First-principles data

Crystal	Space group	Functional	Result
B20 MnSi	P213	PBE+D3	unit-cell volume (8 atoms) 89.44 Å³
Cs3TaSe4	I-42m	PET-OMat-S (machine-learned potential)	unit-cell volume 836.5 Å³; number of formula units Z 2
AgZn2BO4	I-42m	r²SCAN+rVV10	unit-cell volume 164.3 Å³; number of atoms in the cell 16
MgSiNSb	P3m1	RPBE	unit-cell volume 82.78 Å³; number of formula units Z 1
Ni5In2Bi	I4/mmm	DFT-PBEsol	unit-cell volume 230.1 Å³; number of atoms in the cell 16
chalcopyrite lithium indium disulfide	-	DFT-PBEsol	unit-cell volume 358.5 Å³; number of atoms in the cell 16; volume per atom 22.40 Å³
HfPdPb	Amm2	r²SCAN+rVV10	unit-cell volume (Z = 4) 260.5 Å³
Zr2HfCN2	I4/mmm	DFT (LDA)	unit-cell volume (Z = 2) 140.8 Å³
Mo2Al3	I4/mmm	DFT-HSE06	unit-cell volume (Z = 2) 152.2 Å³
Cd2ZnSeTe2	Cmc2_1	Stillinger-Weber (force field)	unit-cell volume 716.1 Å³; number of formula units Z 4; volume per atom 29.84 Å³
NiCoPt2O6	R3	r²SCAN+U	unit-cell volume (hexagonal axes) 321.0 Å³; number of formula units Z 3
La3Rh2	R-3	PET-OMat-S (machine-learned potential)	unit-cell volume (hexagonal axes, 45 atoms) 1207 Å³